DFT results

| crystal | symmetry | system | method | lowest optical phonon at the zone centre (negative if imaginary) [cm⁻¹] |
|---|---|---|---|---|
| NaCd$_{2}$InSe$_{3}$S | Cm, no. 8 | lattice parameters set to NaCd$_{2}$GaSe$_{3}$S values | PBEsol | 35.15 |